First-principles data

r2SCAN predicts that Ag3Zn2 (C2/m) has an energy above the convex hull of 15 meV atom⁻¹, a cohesive energy Ec of 2.34 eV per atom, a total density of states (TDOS) at EF of 0.24 per eV per atom, a γ_bare of 2.75 mJ/(mol K²) and a theoretical density of 9.47 g cm⁻³. r2SCAN predicts that IrZn8Ga2 (No. 12) has an energy above the convex hull of 69 meV atom⁻¹, a cohesive energy Ec of 2.32 eV per atom, a total density of states (TDOS) at EF of 0.26 per eV per atom, a γ_bare of 6.7 mJ/(mol K²), a theoretical density of 8.45 g cm⁻³ and a formation energy E_f calculated with spin–orbit coupling (SOC) of -0.085 eV per atom. r2SCAN gives Ta3Nb3Pt2 (No. 155) an energy above the convex hull of 0.0 meV atom⁻¹, a cohesive energy Ec of 7.28 eV per atom, a total density of states (TDOS) at EF of 1.06 per eV per atom, a γ_bare of 20.08 mJ/(mol K²), a theoretical density of 14.58 g cm⁻³ and a formation energy E_f calculated with spin–orbit coupling (SOC) of -0.476 eV per atom. r2SCAN predicts that CaAg3Au2 (No. 12) has an energy above the convex hull of 61 meV atom⁻¹, a cohesive energy Ec of 3.24 eV per atom, a total density of states (TDOS) at EF of 0.28 per eV per atom, a γ_bare of 3.96 mJ/(mol K²), a theoretical density of 10.49 g cm⁻³ and a formation energy E_f calculated with spin–orbit coupling (SOC) of -0.320 eV per atom.